Simulation summary

DFT-r2SCAN run on Ge2O6Ti (space group Pnnm) finished: density = 5.49 g/cm³, energy above competing phases = 9 meV/atom, cohesive energy = 5.56 eV/atom
r2SCAN+rVV10 run on Br6IU (space group C2/m) finished: other spins edge below the valence band top = 0.11 eV, other spins edge above the conduction band bottom = 0.31 eV
DFT-r2SCAN run on As4ScY3 (space group Cmmm) finished: band centre from the Fermi level (filled shells, As 4p) = -2.36 eV
r2SCAN+rVV10 run on niobium oxytrifluoride (space group Cmcm) finished: elastic constant (C44) = 172 GPa, elastic constant (C55) = 27.8 GPa, elastic constant (C66) = 22.6 GPa